{"compound": "C10H10F2N2O4", "space_group": "P21", "method": "r²SCAN+rVV10", "unit cell volume (Z = 2) [Å³]": 495.6}
{"compound": "Hf4AuGa", "space_group": "I422", "method": "AM05", "volume of the unit cell (Z = 2) [Å³]": 233.6}
{"compound": "hexagonal CsNiSb₃ (cesium nickel antimonide)", "space_group": "P6₃/mmc, hexagonal", "method": "r²SCAN+rVV10", "conventional cell volume (10 atoms) [Å³]": 321.9, "volume per atom [Å³]": 32.19}
{"compound": "cubic intermetallic Hf₂RuRh", "space_group": "Fm3̄m, cubic", "method": "SCAN", "conventional cell volume [Å³]": 265.1, "number of atoms in the cell": 16, "volume per atom [Å³]": 16.57}
{"compound": "PbSnTeSe", "space_group": "Pmm2", "method": "PET-OMAD-S (machine-learned potential)", "conventional cell volume [Å³]": 242.1, "number of formula units Z": 2, "volume per atom [Å³]": 30.26}
{"compound": "orthorhombic intermetallic TiAl₃", "space_group": "Pmmm, orthorhombic", "method": "PET-OMat-S (machine-learned potential)", "unit cell volume [Å³]": 65.12, "number of atoms in the cell": 4}
{"compound": "CdZnO2", "space_group": "R3m", "method": "GGA-PBEsol", "unit-cell volume (hexagonal axes) [Å³]": 165.3, "number of formula units Z": 3}
{"compound": "NiH3", "space_group": "Pm-3m", "method": "rMS-RPBEl", "conventional cell volume (Z = 1) [Å³]": 18.56, "volume per atom [Å³]": 4.640}
{"compound": "TiPt5P", "space_group": "P4/mmm", "method": "HSE06 hybrid DFT", "unit cell volume [Å³]": 105.2, "number of atoms in the cell": 7}
{"compound": "10H-ZnS", "method": "MACE-MPA-0 (machine-learned potential)", "conventional cell volume (20 atoms) [Å³]": 404.4, "volume per atom [Å³]": 20.22}
{"compound": "MgSiTe3", "space_group": "R-3", "method": "r²SCAN+rVV10", "cell volume (hexagonal axes, Z = 6) [Å³]": 864.0}
{"compound": "NaLiZnS2", "space_group": "I-4m2", "method": "HSE06 hybrid DFT", "volume of the conventional unit cell (Z = 2) [Å³]": 190.1}
{"compound": "Sr3Rh2O7", "space_group": "I4/mmm", "method": "r2SCAN meta-GGA", "unit cell volume [Å³]": 313.2, "number of atoms in the cell": 24}
{"compound": "GdAlF6", "space_group": "R-3", "method": "r2SCAN meta-GGA", "volume of the unit cell (hexagonal axes) [Å³]": 354.5, "number of atoms in the cell": 24}
{"compound": "rhombohedral Sb₂STe₂", "space_group": "R3m, rhombohedral", "method": "PBE+D3(BJ)", "conventional cell volume (hexagonal axes, Z = 3) [Å³]": 426.6}
{"compound": "orthorhombic HfVW₂N₂ (hafnium vanadium tungsten nitride)", "space_group": "Amm2, orthorhombic", "method": "GGA-PBEsol", "volume of the unit cell (12 atoms) [Å³]": 148.8}
{"compound": "tetragonal HfO₂", "method": "SevenNet-l3i5 (machine-learned potential)", "volume of the conventional unit cell (Z = 2) [Å³]": 67.51}
{"compound": "rhombohedral In₄AlSb₅ (indium aluminum antimonide)", "space_group": "R3m, rhombohedral", "method": "vdW-DF", "conventional cell volume (hexagonal axes, 30 atoms) [Å³]": 1124}
{"compound": "rhombohedral La₂SbSe", "space_group": "R3̄m, rhombohedral", "method": "r2SCAN meta-GGA", "unit cell volume (hexagonal axes, 12 atoms) [Å³]": 382.6}
{"compound": "Ta4Ag7PdCu4", "space_group": "I4mm", "method": "N12", "unit cell volume [Å³]": 498.9, "number of formula units Z": 2, "volume per atom [Å³]": 15.59}
{"compound": "rhombohedral AgBiS₂ (silver bismuth sulfide)", "space_group": "R3̄m, rhombohedral", "method": "r²SCAN+D4", "volume of the unit cell (hexagonal axes) [Å³]": 263.0, "number of atoms in the cell": 12}
{"compound": "Cd5STe2Se2", "space_group": "C2/m", "method": "r2SCAN meta-GGA", "volume of the unit cell [Å³]": 492.7, "number of atoms in the cell": 20}
{"compound": "monoclinic In₃GaTe₂S₂", "space_group": "Cm, monoclinic", "method": "rVV10", "volume of the unit cell [Å³]": 505.1, "number of formula units Z": 2}
{"compound": "Ba3SiO", "space_group": "Pnma", "method": "r2SCAN meta-GGA", "conventional cell volume [Å³]": 618.4, "number of formula units Z": 4}